Calculated properties

compound; space group; theory; remark; magnetic moment [μB/formula unit]
W-Fe compound W₃Fe₅; P4/mmm; LDA (VWN); another spin order may be lower; 9.03
Mn-Ni-Pt-Al compound MnNiPtAl; F4̄3m; MS0; -; 5.04
Th-Mn-Co-Ga compound ThMnCoGa₂; Imm2; r2SCAN meta-GGA; -; 0.00
D023 Cu3Zn; I4/mmm; r2SCAN meta-GGA; -; 0.00
Ag2Zn2SiO5; P63; r2SCAN meta-GGA; -; 0.00
RuBe₄Cd₃Sn₈P₁₆; I4̄; r2SCAN meta-GGA; -; 0.00
titanium copper oxide (Ti₃Cu₂O); P4₁32; r²SCAN+rVV10; -; 0.00
K3P4F3; P2/m; r²SCAN+rVV10; -; 0.00
Ir-Ga compound IrGa₃; P4₂/mnm; DFT (PBEsol); -; 0.00
calcium vanadium oxide (CaV₄O₆); Cmcm; r2SCAN meta-GGA; -; 0.00
Ni-Pt-Co compound Ni₉Pt₂Co; P4/mmm; DFT-LDA; -; 8.15
Eu₄AsS₃; I4/mmm; r²SCAN+rVV10; -; 27.00
sodium lithium germanide (Na₂LiGe); F4̄3m; r2SCAN meta-GGA; -; 0.00
cesium silver tantalum sulfide (Cs₂AgTaS₄); F222; r²SCAN+rVV10; -; 0.00
Cs-Zr-W-Bi compound CsZr₈W₄₄Bi₈; P4/mmm; DFT (PBEsol); -; 0.00
V-Mn-In compound VMnIn₂; F4̄3m; r2SCAN meta-GGA; another spin order may be lower; 7.37
Cr3FeNiSiC; F-43m; r2SCAN meta-GGA; the magnetic order is undecided; 1.49
La5AuTe4; I4/m; r²SCAN+rVV10; -; 0.00
alpha-TiNBr; Pmmn; rev-vdW-DF2; -; 0.00
Na2ThF6; P321; r2SCAN meta-GGA; -; 0.00
cobalt palladium arsenide (CoPdAs); P6̄2m; r2SCAN meta-GGA; -; 0.00
iron cobalt boride (Fe₃CoB₄); Pmm2; r2SCAN meta-GGA; -; 2.57
tetragonal CeC₂; -; PBE0; in its own antiferromagnetic order; 0.00
RbNaIrO4; Cm; r2SCAN meta-GGA; -; 0.00
MnRhO2(SeO3); Pmma; r²SCAN+U+rVV10; -; 3.22
barium iron tantalum oxide (Ba₂FeTaO₆); Fm3̄m; LAK; not the ground state; 5.0
Ag₅Ga₅Te₆S₄; P2; r²SCAN+rVV10; -; 0.00
cobalt platinum arsenide (CoPtAs); F4̄3m; WC; -; 0.00
CaCd7Al8As8S8; R3m; r²SCAN+rVV10; -; 0.00
CoRh2Pt; I-4m2; HSEsol; -; 3.28
potassium zinc arsenide (KZnAs); P6₃/mmc; r²SCAN+rVV10; -; 0.00
rock-salt MnO; Fm3̄m; DFT (PBE); not the ground state; 4.77